Calculated properties

With r²SCAN+rVV10, we obtain for CrCu2Pd (P4/mmm) a unit cell volume (Z = 1) of 52.33 Å³ and a volume per atom of 13.08 Å³.

Calculations on Si2GeSn (P3m1) with SevenNet-0 (machine-learned potential) yield a unit cell volume of 97.98 Å³ and a number of formula units Z of 1.

With GFN1-xTB (tight binding), we obtain for NbMoSSe3 (P3m1) a unit cell volume (6 atoms) of 109.2 Å³.

With DFT (PBEsol), we obtain for HfFeIrZn (F-43m) a unit cell volume (Z = 4) of 228.7 Å³.

Calculations on Y3InN2 (P63/mmc) with r2SCAN meta-GGA yield a unit cell volume (Z = 2) of 227.4 Å³.

Calculations on MgIn (R-3m) with DFT (PBEsol) yield a unit cell volume (hexagonal axes) of 137.8 Å³, a number of formula units Z of 3 and a volume per atom of 22.96 Å³.

Calculations on Nb3NiSi4 (Pm) with DFT (PBEsol) yield a unit cell volume of 115.4 Å³ and a number of formula units Z of 1.

Calculations on AsSb (P63mc) with r²SCAN+rVV10 yield a unit cell volume (Z = 2) of 126.1 Å³.

With DFT (PBEsol), we obtain for TiCr2VC2 (P63/mmc) a unit cell volume (12 atoms) of 124.6 Å³.

Calculations on Sc4Ni2PdCu (R-3m) with r2SCAN meta-GGA yield a unit cell volume (hexagonal axes, Z = 3) of 396.5 Å³.

Calculations on InGa3Al2N6 (P3m1) with revPBE+D3(BJ) yield a unit cell volume (Z = 1) of 141.0 Å³ and a volume per atom of 11.75 Å³.

Calculations on Ag5Mn4Ga5CrTe15 (Cm) with HSE06 hybrid DFT yield a unit cell volume of 1884 Å³ and a number of formula units Z of 2.

Calculations on CsTbCdSe3 (Cmcm) with DFT (PBEsol) yield a unit cell volume of 736.3 Å³ and a number of atoms in the cell of 24.

With HSE06+D3, we obtain for CaBaP2Te3Se3 (P1) a unit cell volume of 307.8 Å³ and a number of formula units Z of 1.

With r2SCAN meta-GGA, we obtain for BaHfN2 (P4/nmm) a unit cell volume of 143.4 Å³ and a number of formula units Z of 2.

With r2SCAN meta-GGA, we obtain for Nb6Cr7 (R-3m) a unit cell volume (hexagonal axes) of 576.8 Å³ and a number of formula units Z of 3.

Calculations on RuPtCoNi5 (P4/mmm) with DFT (PBEsol) yield a unit cell volume of 91.28 Å³ and a number of formula units Z of 1.

With MACE-MPA-0 (machine-learned potential), we obtain for Pt2Si (P-62m) a unit cell volume (9 atoms) of 133.3 Å³.

Calculations on LiSrP (Pnma) with DFT (PBEsol) yield a unit cell volume of 251.5 Å³, a number of formula units Z of 4 and a volume per atom of 20.96 Å³.

With DFT (PBEsol), we obtain for Ni3Cu7 (C2/m) a unit cell volume of 219.4 Å³ and a number of atoms in the cell of 20.

With CHGNet 0.3.0 (machine-learned potential), we obtain for Li2PdIn (F-43m) a unit cell volume (16 atoms) of 265.7 Å³.

Calculations on RhPb2 (I4/mcm) with DFT (PBE) yield a unit cell volume of 274.0 Å³, a number of atoms in the cell of 12 and a volume per atom of 22.83 Å³.

With r2SCAN meta-GGA, we obtain for Nd5CoTe2 (I4/mcm) a unit cell volume of 944.6 Å³ and a number of atoms in the cell of 32.

Calculations on In4PAs2Sb (P-4m2) with r2SCAN meta-GGA yield a unit cell volume (8 atoms) of 234.9 Å³ and a volume per atom of 29.37 Å³.

Calculations on MgFBr (P63/mmc) with LAK yield a unit cell volume of 137.1 Å³ and a number of formula units Z of 2.

With MACE-MPA-0 (machine-learned potential), we obtain for Pb5CdS6 (C2/m) a unit cell volume of 628.1 Å³, a number of atoms in the cell of 24 and a volume per atom of 26.17 Å³.

With HISS, we obtain for AlPt (P4/mmm) a unit cell volume (2 atoms) of 28.58 Å³ and a volume per atom of 14.29 Å³.

Calculations on Ga4Al2N3P3 (P3m1) with DFT-LDA yield a unit cell volume of 180.8 Å³ and a number of atoms in the cell of 12.

Calculations on Au6TaNbS8 (P-4m2) with r²SCAN-L yield a unit cell volume of 426.9 Å³, a number of atoms in the cell of 16 and a volume per atom of 26.68 Å³.

Calculations on Na6GaAlF12 (R-3m) with PET-MAD-S 1.6 (machine-learned potential) yield a unit cell volume (hexagonal axes) of 756.9 Å³ and a number of formula units Z of 3.

With SevenNet-l3i5 (machine-learned potential), we obtain for TiGeSi2O8 (Immm) a unit cell volume of 217.0 Å³ and a number of atoms in the cell of 24.

Calculations on WMo2Se4Te2 (P3m1) with r²SCAN+D3(BJ) yield a unit cell volume of 204.1 Å³, a number of formula units Z of 1 and a volume per atom of 22.68 Å³.